First-principles data

crystal & space group & system & method & surface ionization potential [eV] \\
\hline
CuTaO3 & R-3c & (10-10) surface & r²SCAN+U+rVV10 & 5.51 \\
rhombohedral AgCoF$_{3}$ & R$\bar{3}$c & (01$\bar{1}$2)-oriented surface, F-terminated, with Co beneath, from the bulk band edges & HSE & 6.64 \\
Ca2PtRhO6 & C2/m & (001) surface, ending in CaO over O, from the bulk band edges & r²SCAN & 3.62 \\
orthorhombic K$_{2}$MnS$_{2}$ & Ibam & (130)-oriented surface, K-terminated, with half a layer of S and KS beneath, from the bulk band edges & r²SCAN+rVV10 & 2.87 \\
orthorhombic Mg$_{2}$WMoN$_{4}$ & Pmmn & (001)-oriented surface & r²SCAN & 3.27 \\
ilmenite-type CdGeO$_{3}$ & - & (01$\bar{1}$2)-oriented surface, O-terminated, with CdO beneath, from the bulk band edges & HSE & 7.70 \\
tetragonal Zr$_{2}$Ni$_{2}$InSb & I$\bar{4}$2d & (112)-oriented surface, terminated by 2 Zr, with 2 Ni beneath, from the bulk band edges & HSE & 3.62 \\
CaYAuGe & F-43m & (110) surface, 5.0 Å film & GGA-PBEsol & 3.32 \\
triclinic C$_{16}$H$_{26}$Cu$_{2}$N$_{4}$O$_{12}$ & P$\bar{1}$ & (010)-oriented surface, H-terminated, with O (out of HO), 2 H, HO (out of H$_{2}$O), 4 H (out of 6 H), C, HO (out of H$_{2}$O) and H beneath, from the bulk band edges & HSE & 6.65 \\
SrLa2IrO6 & P21/c & (010) surface, ending in O over O and LaO, from the bulk band edges & r²SCAN & 3.51 \\
rhombohedral RbNaTlBi & R3m & (11$\bar{2}$0)-oriented surface, 7.9 Å thick film & r²SCAN & 3.10 \\
YAB (YAl3(BO3)4) & R32 & (11-23) surface, ending in O over 2 O, from the bulk band edges & r²SCAN & 7.61 \\